{"formula": "tetragonal Al2SbAs", "sg": "P-4m2, No. 115", "case": "As 3d XPS peak, reference: arsenic, in space group 166", "xc": "r2SCAN meta-GGA", "EB referred to the valence-band maximum (VBM) [eV]": 40.36, "core-level shift (CLS) [eV]": -1.34, "core-level shift excluding final-state screening [eV]": -1.80, "core-level shift due to final-state effects [eV]": 0.46}
{"formula": "monoclinic wolframite NbScO4", "case": "Sc 2p3/2 XPS peak", "xc": "HSE06 hybrid DFT", "EB referred to the valence-band maximum (VBM) [eV]": 397.93}
{"formula": "LiNbO3-type ZnGeO3", "case": "Zn 2p3/2 XPS peak", "xc": "HSE06 hybrid DFT", "EB referred to the valence-band maximum (VBM) [eV]": 1016.25}
{"formula": "trigonal AlAgS2", "sg": "P3m1, No. 156", "case": "Ag 3d XPS peak, reference: silver, in space group 225", "xc": "r2SCAN meta-GGA", "EB referred to the valence-band maximum (VBM) [eV]": 367.37, "core-level shift (CLS) [eV]": -0.93, "core-level shift excluding final-state screening [eV]": -1.87, "core-level shift due to final-state effects [eV]": 0.94}
{"formula": "triclinic CuBaP2O7", "sg": "P-1, No. 2", "case": "Ba 3d XPS peak, reference: barium, in space group 229", "xc": "r2SCAN meta-GGA", "EB referred to the valence-band maximum (VBM) [eV]": 778.57, "core-level shift (CLS) [eV]": -1.93, "core-level shift excluding final-state screening [eV]": -4.32, "core-level shift due to final-state effects [eV]": 2.39}
{"formula": "CaTi2O4", "sg": "Cmcm", "case": "Ca 2p3/2 core level", "xc": "r2SCAN+U", "EB referred to the valence-band maximum (VBM) [eV]": 347.97}
{"formula": "Cu2ZnSiSe4", "sg": "Pmn21", "case": "Zn 2p core level, reference: zinc, in space group 194", "xc": "r2SCAN meta-GGA", "EB referred to the valence-band maximum (VBM) [eV]": 1022.24, "core-level shift (CLS) [eV]": 0.44, "core-level shift excluding final-state screening [eV]": -0.55, "core-level shift due to final-state effects [eV]": 1.00}
{"formula": "chalcopyrite ZnSnP2", "sg": "I-42d", "case": "Zn 2p3/2 core level", "xc": "HSE06 hybrid DFT", "EB referred to the valence-band maximum (VBM) [eV]": 1018.29}